Computed values

formula, symmetry, method, calculated energy gap [eV]
Na4BaAs2, R-3m, HSE06, 1.18